crystal; symmetry; case; functional; remark; result
amorphous Al44Y23Hf19Ti14 oxide; -; -; r2SCAN+rVV10; a learned potential made the glass; "harmonic heat capacity (500 K) 0.581 J/(g K); harmonic heat capacity (600 K) 0.605 J/(g K)"
SmBi2O4I; P4/mmm; -; r2SCAN; -; hole mass (in the ab plane) 0.54 m_e
La2Rh4AgSb3; P-4m2; -; r2SCAN; -; states at the Fermi level 0.43 per eV per atom
Y2Pt4AgGa3; P-4m2, tetragonal; -; r2SCAN; -; volume 19 Å³/atom
C18H14N2O5; Cmc2_1, orthorhombic; -; r2SCAN+rVV10; -; "mean Bader charge (C) 0.35 e; mean Bader charge (H) 0.08 e; mean Bader charge (O) -1.18 e; mean Bader charge (N) -0.75 e"
ordered Hg0.5Zn0.5S; R3m, rhombohedral; -; r2SCAN; -; "lattice thermal conductivity along a at 300 K by the Boltzmann equation in r2SCAN 2.00 W/(m K); lattice thermal conductivity along b at 300 K by the Boltzmann equation in r2SCAN 2.00 W/(m K); lattice thermal conductivity along c at 300 K by the Boltzmann equation in r2SCAN 1.18 W/(m K); free path beyond which half of the heat is carried at 300 K by the Boltzmann equation in r2SCAN 9.0 nm; mean lattice thermal conductivity with one isotope of each element at 300 K by the Boltzmann equation in r2SCAN 1.75 W/(m K); share of the heat-carrying phonons' scattering that is by four-phonon collisions at 300 K by the Boltzmann equation in r2SCAN 30.5 %"
cesium diuranate; C2/m, monoclinic; -; r2SCAN+SOC; The undoped crystal's own electrons and holes change the coefficient by 10 μV/K or more up to 10¹⁸ per cm³ at 900 K, and the second set's often at heavier doping and lower temperature too. Those values hang on the gap, and on giving electrons and holes the same relaxation time. r2SCAN usually makes a gap too narrow. HSE06 gives these bands a gap of 2.96 eV; undoped conductivity over relaxation time (900 K) 0.0015 ×10¹⁸ per Ω m s
YScCu10; Pmmm; -; r2SCAN; -; resistivity times mean free path along worst axis 15.3 ×10⁻¹⁶ Ω m²
BiCu3O2(SeO3)2I; Pmmn, orthorhombic; -; r2SCAN+U+rVV10; -; formation energy -0.9 eV/atom
Sc2BiTe; Pbcm, orthorhombic; -; r2SCAN+rVV10; -; magnetic moment 0.0 μB/atom
B2AsP; P-4m2, tetragonal; B vacancy defect; HSE06; further charges may be stable; "transition level above valence band (+1/0) 0.13 eV; transition level below conduction band (+1/0) 1.67 eV; transition level above valence band (0/-1) 0.82 eV; transition level below conduction band (0/-1) 0.99 eV; transition level above valence band (-1/-2) 1.30 eV; transition level below conduction band (-1/-2) 0.51 eV"
Y3InO6; R-3; interstitial Be; r2SCAN, against HSE06's band edges; -; "defect's donor level, below the conduction-band bottom 1.17 eV; defect's deepest level, from the nearer band edge 1.17 eV"
Au4Sn2GeBi; I4/mmm; -; r2SCAN; -; "electrons per atom (filled shells, Au 5d) 9.6; band centre from the Fermi level (filled shells, Au 5d) -4.84 eV; electrons per atom (filled shells, Sn 5s) 1.7; band centre from the Fermi level (filled shells, Sn 5s) -7.02 eV; electrons per atom (filled shells, Sn 5p) 2.5; band centre from the Fermi level (filled shells, Sn 5p) -3.46 eV"
magnesium oxide; Fm-3m, cubic; N at the O position adjacent to Sc at the Mg position; HSE06; -; "net spin moment (charge +2) 2 μB; net spin moment (charge +1) 1 μB; net spin moment (charge 0) 0 μB"
Cu2SiTe3; Imm2; -; HSE06; -; calculated band gap 0.0 eV
Cu2CdSiTe2S2; Fmm2, orthorhombic; p-type transport; HSE06+SOC; -; "Seebeck coefficient at 900 K (doping 1e+18 per cm³) 700 μV/K; Seebeck coefficient at 900 K (doping 1e+19 per cm³) 513 μV/K; Seebeck coefficient at 900 K (doping 1e+20 per cm³) 319 μV/K; Seebeck coefficient at 900 K (doping 1e+21 per cm³) 138 μV/K"